Calculated properties

formula, space group, theory, remark, ratio of bulk modulus to shear modulus, longitudinal sound velocity [km/s], transverse speed of sound [km/s], average sound velocity [km/s], Debye temperature (ΘD) [K], minimum lattice thermal conductivity [W m⁻¹ K⁻¹]
MgTi5Co6, Immm, r2SCAN meta-GGA, "metallic, and in good metals electrons carry most of the heat", 1.64, 6.51, 3.78, 4.19, 527, 1.4
C9H12ClN, P-1, r2SCAN+rVV10, -, 2.62, 3.83, 1.93, 2.16, 304, 0.95
Sc5Si2Te2, Cmce, r2SCAN meta-GGA, "metallic, and in good metals electrons carry most of the heat", 1.58, 5.50, 3.22, 3.57, 383, 0.86
BeMgSe2, I-42d, r2SCAN meta-GGA, -, 2.08, 5.25, 2.84, 3.17, 341, 0.79
Ga3Sr2, Cmcm, r2SCAN meta-GGA, "metallic, and in good metals electrons carry most of the heat", 1.43, 4.08, 2.46, 2.72, 267, 0.54
CrW2O6, P3, r2SCAN+U, -, 2.28, 6.64, 3.49, 3.91, 525, 1.5
Pt5PdY4, C2/m, r2SCAN meta-GGA, "metallic, and in good metals electrons carry most of the heat", 3.14, 3.93, 1.86, 2.09, 228, 0.57
MgAu8Ga2, P-1, r2SCAN meta-GGA, "metallic, and in good metals electrons carry most of the heat", 4.84, 3.21, 1.29, 1.46, 167, 0.48
Zn4Rh4Sr3, I-43m, r2SCAN meta-GGA, "metallic, and in good metals electrons carry most of the heat", 2.21, 4.41, 2.35, 2.62, 283, 0.66
RhFeSrGe2, I-4m2, r2SCAN meta-GGA, "metallic, and in good metals electrons carry most of the heat", 1.58, 4.55, 2.67, 2.96, 331, 0.78
RbK2BiBr6, R3, r2SCAN+rVV10, -, 3.93, 2.30, 1.00, 1.13, 99, 0.21
FeCoS2, Aem2, r2SCAN+rVV10, -, 1.48, 3.95, 2.36, 2.61, 299, 0.71
SrBa3As2N, Immm, r2SCAN+rVV10, "metallic, and in good metals electrons carry most of the heat", 1.76, 3.74, 2.13, 2.37, 224, 0.45
Na2Y(CO3)2(OH), C2/c, r2SCAN+rVV10, -, 2.47, 5.12, 2.63, 2.94, 391, 1.1
Sn2Pt2VSc, Pmn2_1, r2SCAN meta-GGA, -, 2.29, 4.44, 2.33, 2.61, 285, 0.68
La2FeGaO6, P21/c, r2SCAN+U, -, 2.06, 6.52, 3.54, 3.95, 513, 1.4
Ni6Lu3Si2, Im-3m, r2SCAN meta-GGA, "metallic, and in good metals electrons carry most of the heat", 1.68, 5.06, 2.92, 3.24, 396, 1.0
CoMn3Sc2, Cmcm, r2SCAN meta-GGA, "metallic, and in good metals electrons carry most of the heat", 1.45, 5.43, 3.26, 3.60, 429, 1.1
Y8SiTe3Se3, R-3m, r2SCAN+rVV10, "metallic, and in good metals electrons carry most of the heat", 1.71, 4.62, 2.64, 2.94, 290, 0.60
barium selenite, Pnma, r2SCAN meta-GGA, -, 1.88, 4.09, 2.28, 2.54, 291, 0.71
Pd4IrMg5, P4/mmm, r2SCAN meta-GGA, "metallic, and in good metals electrons carry most of the heat", 2.64, 4.64, 2.33, 2.61, 312, 0.83
BaZr(PO4)2, P-3, r2SCAN meta-GGA, -, 1.08, 4.53, 2.92, 3.21, 390, 0.96
CuPdNiLa2, P2_1/m, r2SCAN meta-GGA, "metallic, and in good metals electrons carry most of the heat", 3.62, 3.13, 1.40, 1.58, 169, 0.42
Rh6ZrGe4, P-6m2, r2SCAN meta-GGA, "metallic, and in good metals electrons carry most of the heat", 2.74, 5.59, 2.77, 3.11, 375, 1.0